Formula & Symmetry & System & Theory & Result \\
\hline
Cu4SnSiS6 & Cm & - & HSE06 hybrid DFT & E$_{mix}$ (ref. Cu$_2$SiS$_3$ and Cu$_2$SnS$_3$, both Cmc21) 4.964 meV atom⁻¹ \\
Mg$_2$NF & #141 & native N interstitial & r2SCAN with HSE06 band edges & trap depth E$_c$ − E$_t$ (2+/+) 3.24 eV; trap level E$_t$ − E$_v$ (+/0) 1.98 eV; trap depth E$_c$ − E$_t$ (+/0) 1.62 eV; trap level E$_t$ − E$_v$ (0/−) 2.62 eV; trap depth E$_c$ − E$_t$ (0/−) 0.98 eV \\